Task: estimate the DFT (r2SCAN) result for La8Co3Pd2 (C2/m, monoclinic).
Answer: plasma frequency 2.19 eV, Fermi-surface rms average of vF 2.61 ×10⁵ m/s, ρλ 29.5 ×10⁻¹⁶ Ω m², lowest Drude plasma frequency 1.89 eV, largest principal plasma frequency 2.34 eV and ρλ product along the best axis 25.1 ×10⁻¹⁶ Ω m²

Q: What does DFT (r2SCAN) give for NbMn2Pt3 (P4/mmm)?
A: The plasma frequency is 3.51 eV, the Fermi-surface rms average of vF is 5.34 ×10⁵ m/s, the ρλ is 24.2 ×10⁻¹⁶ Ω m², the lowest Drude plasma frequency is 2.44 eV, the largest principal plasma frequency is 3.93 eV and the ρλ product along the best axis is 20.2 ×10⁻¹⁶ Ω m².

Q: What does DFT (r2SCAN) give for VCrCoSi (F-43m)?
A: The plasma frequency is 0.27 eV and the Fermi-surface rms average of vF is 1.47 ×10⁵ m/s.

Q: What does DFT (r2SCAN) give for VCrMn (I4mm)?
A: The plasma frequency is 3.37 eV, the Fermi-surface rms average of vF is 4.89 ×10⁵ m/s, the ρλ is 22.1 ×10⁻¹⁶ Ω m², the lowest Drude plasma frequency is 2.41 eV, the largest principal plasma frequency is 3.75 eV and the ρλ product along the best axis is 17.7 ×10⁻¹⁶ Ω m².

Q: What does DFT (r2SCAN) give for La2Pd3P4 (P-4m2)?
A: The plasma frequency is 3.38 eV, the Fermi-surface rms average of vF is 4.89 ×10⁵ m/s, the ρλ is 22.8 ×10⁻¹⁶ Ω m², the lowest Drude plasma frequency is 2.19 eV, the largest principal plasma frequency is 3.84 eV and the ρλ product along the best axis is 18.3 ×10⁻¹⁶ Ω m².

Task: estimate the DFT (r2SCAN) result for MgIn2 (Cmcm, orthorhombic).
Answer: plasma frequency 8.55 eV, Fermi-surface rms average of vF 13.0 ×10⁵ m/s, ρλ 9.28 ×10⁻¹⁶ Ω m², lowest Drude plasma frequency 8.13 eV, largest principal plasma frequency 8.76 eV and ρλ product along the best axis 8.92 ×10⁻¹⁶ Ω m²

Task: estimate the r2SCAN+rVV10 result for AgSe4 (P21/c).
Answer: plasma frequency 2.83 eV, Fermi-surface rms average of vF 5.81 ×10⁵ m/s, ρλ 36.7 ×10⁻¹⁶ Ω m², lowest Drude plasma frequency 1.85 eV, largest principal plasma frequency 3.67 eV and ρλ product along the best axis 23.6 ×10⁻¹⁶ Ω m²

Q: What does DFT (r2SCAN) give for Ba2Au6GaSi2 (R-3m)?
A: The plasma frequency is 3.18 eV, the Fermi-surface rms average of vF is 5.33 ×10⁵ m/s, the ρλ is 28.7 ×10⁻¹⁶ Ω m², the lowest Drude plasma frequency is 2.99 eV, the largest principal plasma frequency is 3.27 eV and the ρλ product along the best axis is 26.8 ×10⁻¹⁶ Ω m².

Task: estimate the DFT (r2SCAN) result for IrPd2Zn5 (I4/mmm, tetragonal).
Answer: plasma frequency 5.45 eV, Fermi-surface rms average of vF 7.97 ×10⁵ m/s, ρλ 13.7 ×10⁻¹⁶ Ω m², lowest Drude plasma frequency 5.16 eV, largest principal plasma frequency 5.60 eV and ρλ product along the best axis 13.3 ×10⁻¹⁶ Ω m²

Q: What does r2SCAN+rVV10 give for GaSbTe2 (R-3m, rhombohedral)?
A: The plasma frequency is 0.87 eV, the Fermi-surface rms average of vF is 5.83 ×10⁵ m/s, the ρλ is 450 ×10⁻¹⁶ Ω m², the lowest Drude plasma frequency is 0.70 eV, the largest principal plasma frequency is 0.94 eV and the ρλ product along the best axis is 384 ×10⁻¹⁶ Ω m².

Q: What does DFT (r2SCAN) give for Ti6IrSn (Pm-3)?
A: The plasma frequency is 2.17 eV, the Fermi-surface rms average of vF is 1.76 ×10⁵ m/s and the ρλ is 19.8 ×10⁻¹⁶ Ω m².

Q: What does DFT (r2SCAN) give for Nb6MoSn (Pm-3, cubic)?
A: The plasma frequency is 3.04 eV, the Fermi-surface rms average of vF is 3.21 ×10⁵ m/s and the ρλ is 18.2 ×10⁻¹⁶ Ω m².

Q: What does r2SCAN+rVV10 give for Ba2MgAg3Bi4 (P-4m2, tetragonal)?
A: The plasma frequency is 3.87 eV, the Fermi-surface rms average of vF is 12.3 ×10⁵ m/s, the ρλ is 42.8 ×10⁻¹⁶ Ω m², the lowest Drude plasma frequency is 0.44 eV, the largest principal plasma frequency is 4.72 eV and the ρλ product along the best axis is 28.8 ×10⁻¹⁶ Ω m².

Task: estimate the DFT (r2SCAN) result for Sc2Au6In (C2/m, monoclinic).
Answer: plasma frequency 3.98 eV, Fermi-surface rms average of vF 5.98 ×10⁵ m/s, ρλ 20.2 ×10⁻¹⁶ Ω m², lowest Drude plasma frequency 2.94 eV, largest principal plasma frequency 4.83 eV and ρλ product along the best axis 14.0 ×10⁻¹⁶ Ω m²

Q: What does DFT (r2SCAN) give for ZrAu2 (P6/mmm, hexagonal)?
A: The plasma frequency is 5.56 eV, the Fermi-surface rms average of vF is 6.25 ×10⁵ m/s, the ρλ is 10.6 ×10⁻¹⁶ Ω m², the lowest Drude plasma frequency is 5.03 eV, the largest principal plasma frequency is 6.49 eV and the ρλ product along the best axis is 7.56 ×10⁻¹⁶ Ω m².

Task: estimate the r2SCAN+rVV10 result for Ba5RhI5 (C2/m, monoclinic).
Answer: plasma frequency 0.44 eV, Fermi-surface rms average of vF 1.25 ×10⁵ m/s, ρλ 344 ×10⁻¹⁶ Ω m², lowest Drude plasma frequency 0.38 eV, largest principal plasma frequency 0.50 eV and ρλ product along the best axis 261 ×10⁻¹⁶ Ω m²

Task: estimate the DFT (r2SCAN) result for Ca2Ag4ZnGa3 (P-4m2, tetragonal).
Answer: plasma frequency 6.10 eV, Fermi-surface rms average of vF 7.58 ×10⁵ m/s, ρλ 10.7 ×10⁻¹⁶ Ω m², lowest Drude plasma frequency 5.44 eV, largest principal plasma frequency 6.40 eV and ρλ product along the best axis 9.43 ×10⁻¹⁶ Ω m²

Task: estimate the DFT (r2SCAN) result for Sc2HfZr4Ti (P4/mmm).
Answer: plasma frequency 2.74 eV, Fermi-surface rms average of vF 2.22 ×10⁵ m/s, ρλ 16.2 ×10⁻¹⁶ Ω m², lowest Drude plasma frequency 2.28 eV, largest principal plasma frequency 2.94 eV and ρλ product along the best axis 14.2 ×10⁻¹⁶ Ω m²

Task: estimate the DFT (r2SCAN) result for V3CrCo12 (P4/mmm, tetragonal).
Answer: plasma frequency 3.59 eV, Fermi-surface rms average of vF 2.86 ×10⁵ m/s, ρλ 12.8 ×10⁻¹⁶ Ω m², lowest Drude plasma frequency 3.39 eV, largest principal plasma frequency 3.68 eV and ρλ product along the best axis 11.7 ×10⁻¹⁶ Ω m²

Task: estimate the DFT (r2SCAN) result for Y2ZrAg (P4/mmm).
Answer: plasma frequency 3.37 eV, Fermi-surface rms average of vF 3.78 ×10⁵ m/s, ρλ 17.4 ×10⁻¹⁶ Ω m², lowest Drude plasma frequency 3.26 eV, largest principal plasma frequency 3.42 eV and ρλ product along the best axis 16.6 ×10⁻¹⁶ Ω m²

Task: estimate the DFT (r2SCAN) result for Y2Zr3Ni4 (P2_1/c, monoclinic).
Answer: plasma frequency 1.98 eV, Fermi-surface rms average of vF 1.82 ×10⁵ m/s, ρλ 24.4 ×10⁻¹⁶ Ω m², lowest Drude plasma frequency 1.56 eV, largest principal plasma frequency 2.23 eV and ρλ product along the best axis 20.7 ×10⁻¹⁶ Ω m²

Q: What does DFT (r2SCAN) give for HfAuAl2 (P4/mmm, tetragonal)?
A: The plasma frequency is 5.54 eV, the Fermi-surface rms average of vF is 7.54 ×10⁵ m/s, the ρλ is 12.7 ×10⁻¹⁶ Ω m², the lowest Drude plasma frequency is 5.35 eV, the largest principal plasma frequency is 5.91 eV and the ρλ product along the best axis is 11.0 ×10⁻¹⁶ Ω m².

Q: What does DFT (r2SCAN) give for Ce4Sn3Si (Pm)?
A: The plasma frequency is 0.75 eV, the Fermi-surface rms average of vF is 1.60 ×10⁵ m/s, the ρλ is 154 ×10⁻¹⁶ Ω m², the lowest Drude plasma frequency is 0.61 eV, the largest principal plasma frequency is 0.87 eV and the ρλ product along the best axis is 119 ×10⁻¹⁶ Ω m².

Q: What does DFT (r2SCAN) give for MgHf2Rh4Zn (R-3m)?
A: The plasma frequency is 2.82 eV, the Fermi-surface rms average of vF is 5.21 ×10⁵ m/s, the ρλ is 34.9 ×10⁻¹⁶ Ω m², the lowest Drude plasma frequency is 2.81 eV, the largest principal plasma frequency is 2.83 eV and the ρλ product along the best axis is 34.7 ×10⁻¹⁶ Ω m².

Q: What does DFT (r2SCAN) give for Sc5HfIn2 (Pbam, orthorhombic)?
A: The plasma frequency is 2.50 eV, the Fermi-surface rms average of vF is 2.82 ×10⁵ m/s, the ρλ is 24.6 ×10⁻¹⁶ Ω m², the lowest Drude plasma frequency is 2.31 eV, the largest principal plasma frequency is 2.68 eV and the ρλ product along the best axis is 21.3 ×10⁻¹⁶ Ω m².

Q: What does DFT (r2SCAN) give for Cs8Au5H (I-4, tetragonal)?
A: The plasma frequency is 1.15 eV, the Fermi-surface rms average of vF is 1.49 ×10⁵ m/s, the ρλ is 60.9 ×10⁻¹⁶ Ω m², the lowest Drude plasma frequency is 1.01 eV, the largest principal plasma frequency is 1.21 eV and the ρλ product along the best axis is 55.7 ×10⁻¹⁶ Ω m².

Q: What does DFT (r2SCAN) give for La2PdCu3Ge4 (P-4m2, tetragonal)?
A: The plasma frequency is 4.12 eV, the Fermi-surface rms average of vF is 5.49 ×10⁵ m/s, the ρλ is 17.2 ×10⁻¹⁶ Ω m², the lowest Drude plasma frequency is 3.45 eV, the largest principal plasma frequency is 4.42 eV and the ρλ product along the best axis is 14.9 ×10⁻¹⁶ Ω m².

Task: estimate the r2SCAN+rVV10 result for Y2PtSb (Amm2, orthorhombic).
Answer: plasma frequency 3.25 eV, Fermi-surface rms average of vF 5.14 ×10⁵ m/s, ρλ 25.3 ×10⁻¹⁶ Ω m², lowest Drude plasma frequency 2.31 eV, largest principal plasma frequency 4.31 eV and ρλ product along the best axis 15.6 ×10⁻¹⁶ Ω m²

Task: estimate the DFT (r2SCAN) result for Nb4MoRu3 (Pmmm).
Answer: plasma frequency 4.42 eV, Fermi-surface rms average of vF 3.64 ×10⁵ m/s, ρλ 10.2 ×10⁻¹⁶ Ω m², lowest Drude plasma frequency 3.34 eV, largest principal plasma frequency 4.97 eV and ρλ product along the best axis 8.26 ×10⁻¹⁶ Ω m²

Task: estimate the DFT (r2SCAN) result for La2IrPt3Si4 (P-4m2, tetragonal).
Answer: plasma frequency 3.91 eV, Fermi-surface rms average of vF 4.27 ×10⁵ m/s, ρλ 14.9 ×10⁻¹⁶ Ω m², lowest Drude plasma frequency 2.29 eV, largest principal plasma frequency 4.50 eV and ρλ product along the best axis 11.4 ×10⁻¹⁶ Ω m²

Task: estimate the DFT (r2SCAN) result for InSn4Bi (C2/m, monoclinic).
Answer: plasma frequency 5.69 eV, Fermi-surface rms average of vF 8.30 ×10⁵ m/s, ρλ 13.6 ×10⁻¹⁶ Ω m², lowest Drude plasma frequency 5.47 eV, largest principal plasma frequency 6.09 eV and ρλ product along the best axis 11.8 ×10⁻¹⁶ Ω m²

Task: estimate the DFT (r2SCAN) result for La3Ag3Au2 (P-62m, hexagonal).
Answer: plasma frequency 3.47 eV, Fermi-surface rms average of vF 3.84 ×10⁵ m/s, ρλ 17.2 ×10⁻¹⁶ Ω m², lowest Drude plasma frequency 3.35 eV, largest principal plasma frequency 3.70 eV and ρλ product along the best axis 14.8 ×10⁻¹⁶ Ω m²